Calculated properties

HSE06 gives Ba₄MgPu₃O₁₂ (barium magnesium plutonium oxide) (space group C2/m, #12) a calculated bandgap energy of 2.3 eV. r²SCAN predicts that GaZr₃N₅ (gallium zirconium nitride) (space group C2/m, #12) (no spin) has a calculated density of 5.87 g/cc and an E_coh per atom of 6.38 eV atom⁻¹. r²SCAN predicts that Hf₃SSeTe₄ (space group P3m1, #156) (+1.6% biaxial strain in the (0001) plane) has a DOS near EF (about ±0.2 eV) of 0.125 states/eV per atom. r²SCAN+rVV10 predicts that C₅H₅Cl₂CuNO (space group P2₁/c, #14) has an energy above hull (E_hull) of 332 meV atom⁻¹, an E_coh per atom of 4.52 eV atom⁻¹ and a calculated density of 2.11 g/cc. r²SCAN gives Sr₂Ni₃PtGe₄ (strontium nickel platinum germanide) (space group P-4m2, #115) an energy width ΔE of the hyperbolic window of 0.00 eV and an average interband ε₂ between 800 and 2500 nm of 39. r²SCAN+U gives Cu₂NiAsO₆ (space group C2/c, #15) an electric field gradient (EFG) Vzz at copper nuclei of -16.9 ×10²¹ V/m², an electric field gradient asymmetry η at the copper nucleus of 0.17, a modulus of the copper nuclear quadrupole coupling e²Qq/h of 90.0 MHz, a frequency of the uppermost Cu NQR line of 45.2 MHz, an electric field gradient (EFG) Vzz at nickel nuclei of -3.62 ×10²¹ V/m² and an electric field gradient asymmetry η at the nickel nucleus of 0.00. HSE06 predicts that YLaIrZn (space group F-43m) has a B0 of 87 GPa. r²SCAN gives Eu(HF)(BF4)2F (space group P21/m) an average Bader charge of Eu of 2.42 e, an average Bader charge of B of 2.53 e, an average Bader charge of H of 0.77 e and an average Bader charge of F of -0.82 e. r²SCAN gives a dilute Cr solute in Hf24CrGe15 (space group Imm2) (remark: with the Cr on Hf) an impurity solution enthalpy of 0.75 eV, a dopant solution energy at the solubility limit of 0.78 eV, a volume change per dopant atom of -5.0 Å^3 and a vacancy–solute binding energy Eb of 0.48 eV. r²SCAN gives La₃TcO₇ (lanthanum technetium oxide) (space group Cmcm, #63) a 2p orbital population per O atom (occupied states) of 4.8 and a VBM-referenced center of mass of the occupied O 2p partial DOS of -3.13 eV. r²SCAN, from the optical spectrum gives NbW (space group Cmmm) a ħω_p (Drude) of 8.05 eV. r²SCAN predicts that intermetallic Mg₂CuAu₄In (space group R-3m, #166) has a 3d orbital population per Cu atom (occupied states) of 9.8, a centroid of the occupied Cu 3d PDOS (EF = 0) of -2.51 eV, a 5d orbital population per Au atom (occupied states) of 9.8, a centroid of the occupied Au 5d PDOS (EF = 0) of -5.05 eV, a 5s orbital population per In atom (occupied states) of 1.5 and a centroid of the occupied In 5s PDOS (EF = 0) of -6.18 eV.